DFT-r2SCAN predicts that monoclinic TiTaRe2Mo2 in Pm ((2+2) SL) has an average distance from Re to its 6 nearest neighbors of 2.600 Å and an average distance from Mo to its 6 nearest neighbors of 2.598 Å.